Computed values

formula; space group; system; method; remark; result
Sr2Al2C2O; R-3m; -; DFT (r2SCAN); -; "mass per unit volume 4.27 g/cm^3; decomposition energy ΔEd (compound minus competing phases) 8 meV per atom; E_coh 5.12 eV per atom"
HfCoZnAl; F-43m; -; DFT (r2SCAN); -; "5d-projected electron count per Hf site in the occupied bands 3.6; occupied Hf 5d band center relative to the Fermi level -2.76 eV; 3d-projected electron count per Co site in the occupied bands 7.9; occupied Co 3d band center relative to the Fermi level -2.10 eV; 3d-projected electron count per Zn site in the occupied bands 9.9; occupied Zn 3d band center relative to the Fermi level -8.14 eV"
RbCa2PuCl8; P2/m; -; r2SCAN+rVV10; -; "ΔE_hull 80 meV per atom; E_coh 4.19 eV per atom; mass per unit volume 3.18 g/cm^3; formation energy with SOC -2.556 eV per atom"
CaMg3Zn; P2_1/m; -; vdW-DF-cx; doubtful: it relaxed to a cell whose proportions differ from the given one's by over 8%; formation energy from the elements -0.11 eV per atom
EuMg2Cu9; P63/mmc; -; DFT (r2SCAN); -; calculated E_gap 0.00 eV
LiCu15Al16Se24S8; P1; -; B3LYP; -; net magnetic moment μ 0.00 μ_B/atom
KSbTe2; Fd-3m; -; DFT (r2SCAN); -; "mass per unit volume 4.86 g/cm^3; decomposition energy ΔEd (compound minus competing phases) 28 meV per atom; E_coh 2.57 eV per atom"
SnPtSe4; C2/m; 2D slab, number of layers: 2; hybrid DFT (HSE06); -; calculated E_gap 1.32 eV
H5NBr2; Imm2; keeping the H5NCl2 lattice; DD-PBE0; -; calculated E_gap 7.41 eV
CaAgF4; I4_1/a; -; DFT (r2SCAN); -; conduction-band effective mass 27.00 m_e
Ba3ZnNb2O9; P-3m1; (10-10) surface, ending in half a plane of BaZnO over 2 O; DFT (r2SCAN); -; "averaged surface energy E_surf 1.04 J m⁻²; tensile surface stress averaged over both faces and all in-plane directions 0.0 N/m"
SrY2Ir2; I4/mmm; -; DFT (r2SCAN); -; "Vzz at the Sr nucleus 4.16 ×10²¹ V/m²; Sr quadrupolar asymmetry parameter ηQ 0.00; magnitude of CQ(Sr) 30.7 MHz; frequency of the uppermost Sr NQR line 5.11 MHz; Vzz at the Y nucleus 2.51 ×10²¹ V/m²; Y quadrupolar asymmetry parameter ηQ 0.00"